Calculated properties

tetragonal Pb2BiTaO6 [#123]
functional: MACE-MPA-0 (machine-learned potential)
cell volume: 156.3 Å³
number of atoms in the cell: 10
volume per atom: 15.63 Å³

Na [C2/m]
functional: PBEsol
remark: doubtful
cell volume: 213.3 Å³
number of atoms in the cell: 6

rhombohedral InGa3Al4As8 [#160]
functional: r2SCAN
unit cell volume (hexagonal axes): 1128 Å³
number of formula units Z: 3

tetragonal HgCdSn2Sb4 [#82]
functional: PET-OMat-S (machine-learned potential)
conventional cell volume: 581.9 Å³
number of atoms in the cell: 16

tetragonal NbPd4 [#87]
functional: HSE06
conventional cell volume (10 atoms): 151.5 Å³

scheelite-type YVO4
functional: LDA
volume of the unit cell (24 atoms): 267.9 Å³

Ti3V10O16 [P1]
functional: r2SCAN+U
unit cell volume (29 atoms): 309.7 Å³

weberite-type La3TaO7 [#63]
functional: r2SCAN
cell volume (Z = 4): 660.0 Å³

monoclinic Pd2Ni2SnGe [#12]
functional: HISS
cell volume V (24 atoms): 346.5 Å³

tetragonal Ra3FeO5 [#140]
functional: r2SCAN
unit cell volume (Z = 4): 673.6 Å³

NiPS [Pmn21]
functional: r2SCAN
unit cell volume (6 atoms): 87.30 Å³

orthorhombic HfSb2 [#58]
functional: r2SCAN
cell volume V: 583.2 Å³
number of atoms in the cell: 24